{"formula": "Ti₂Pb₃O₇", "sg": "I4/mmm, no. 139", "xc": "DFT-r2SCAN", "hole mass (in the ab plane) [m_e]": 0.40, "hole mass (along c) [m_e]": 2.8}